Formula & Space group & Case & Theory & Result \\
\hline
Ba4Se3 & R-3m & - & r²SCAN+rVV10 & average volume per atom 41.3 Å³/atom \\
Nb$_5$GaSb$_2$ & I4/mcm, tetragonal & (1 0 0)-oriented surface, Nb termination above Sb & r²SCAN & WF 4.18 eV \\